Computed values

Task: estimate the r²SCAN+U result for Mg<sub>2</sub>MoO<sub>4</sub> (No. 91).
Answer: largest spin moment within a sphere 1.08 μB

Task: estimate the DFT-r2SCAN result for Ti<sub>5</sub>MnSn<sub>3</sub> (No. 193).
Answer: largest spin moment within a sphere 2.02 μB and best other order less best altermagnet -211 meV per magnetic atom

Task: estimate the DFT-r2SCAN result for CrMnRh4Al2 (P4/mmm).
Answer: largest spin moment within a sphere 3.91 μB

Task: estimate the DFT-r2SCAN result for Hf2V3Fe (P63/mmc).
Answer: largest spin moment within a sphere 1.76 μB and best other order less best altermagnet -13 meV per magnetic atom

Q: What does DFT-r2SCAN give for Sr<sub>2</sub>AgFe<sub>2</sub>N<sub>3</sub> (No. 15)?
A: The largest spin moment within a sphere is 2.53 μB and the best other order less best altermagnet is -339 meV per magnetic atom.

Q: What does r²SCAN+rVV10 give for Mg<sub>4</sub>MnTe<sub>4</sub>Se (No. 82)?
A: The largest spin moment within a sphere is 4.40 μB.

Task: estimate the DFT-r2SCAN result for Mn<sub>2</sub>PdCuN (No. 123).
Answer: largest spin moment within a sphere 3.29 μB and best other order less best altermagnet -13 meV per magnetic atom

Q: What does r²SCAN+U give for BiNiB3O7 (Aem2)?
A: The largest spin moment within a sphere is 1.68 μB and the best other order less best altermagnet is -0.3 meV per magnetic atom.